When cubic Cs2HfBr6 is calculated with HSE06+BSE, the ground-state direct-exciton binding energy is 1.749 eV, the lowest bright exciton energy is 3.236 eV and the RI at 589 nm (incl. excitons) is 1.964.
We ran HSE06+BSE on AsNO in P32 and found that its ground-state direct-exciton binding energy is 0.502 eV, its lowest bright exciton energy is 3.574 eV and its RI at 589 nm (incl. excitons) is 2.154.